Calculated properties

HSE predicts that Ca7Ni12MnO32 (Cm) (remark: the magnetic order is undecided) has a net magnetic moment of 5.00 μB/formula unit. r2SCAN+rVV10 gives CaMgGa2 (I-42d) a magnetic moment of 0.00 μB/formula unit. SCAN predicts that Fe3PdC (Pm-3m) has a total magnetic moment per formula unit of 8.71 μB. r²SCAN predicts that cubic Zr2C (Fd-3m) has a net magnetic moment of 0.00 μB/formula unit. r²SCAN predicts that Li3Ni2H10 (Fmmm) has a net moment per formula unit of 0.00 μB. r²SCAN gives YGeO (P4/nmm, #129) a total spin moment per formula unit of 0.00 μB. r2SCAN+rVV10 predicts that Sr2Y2As3Cl (R-3m, #166) has a magnetic moment of 0.00 μB per formula unit. r2SCAN+rVV10 gives La4Bi2Te (I4/mmm, #139) (remark: the magnetic order is undecided) a total magnetic moment of 0.3 μB per formula unit. r2SCAN+rVV10 gives SnBrF (Pnma, #62) a magnetic moment of 0.00 μB per formula unit. r²SCAN gives Ti4GaSi7 (I-4m2) a magnetic moment per formula unit of 0.00 μB. optB88-vdW predicts that B2 MnZn (Pm-3m, #221) has a magnetic moment per formula unit of 0.00 μB. HISS gives FePt2Ni (Pmmm, #47) a magnetic moment of 4.96 μB/formula unit. HSE predicts that SrNb8O14 (Pbam, #55) has a total magnetic moment per formula unit of 0.00 μB. r2SCAN+rVV10 gives ZnHfRuO6 (Pbcn, #60) a net moment of 2.00 μB/formula unit. r2SCAN+rVV10 gives Cu3P4S3I3 (Pnma, #62) a total magnetization of 0.00 μB per formula unit. r²SCAN gives sulfospurrite (Ca5Si2O8(SO4)) a total spin moment of 0.00 μB/formula unit. r2SCAN+rVV10 predicts that L10 PtZn has a total magnetic moment per formula unit of 0.00 μB. r²SCAN gives La3Pd3Se4 (I-43d, #220) a magnetic moment of 0.00 μB per formula unit. HSE predicts that FePdP (P4/nmm) (remark: other calculations of this phase find no net moment) has a net magnetic moment of 1.67 μB/formula unit. r2SCAN+SOC gives VPd6In (P4/mmm) (remark: other calculations of this phase find no net moment) a magnetic moment per formula unit of 1.15 μB. r2SCAN+D4 predicts that C2H6SBr4 (P21/m, #11) has a net moment per formula unit of 0.00 μB. r2SCAN+rVV10 gives Ba2LaCu4 (R-3m, #166) a magnetic moment of 0.00 μB per formula unit. r2SCAN+rVV10 gives CsAuS3 (C2/m, #12) a magnetic moment per formula unit of 0.00 μB. r2SCAN+D4 gives Bi5Cu6Au(P2Se6)6 (C2) a net magnetic moment of 0.00 μB/formula unit.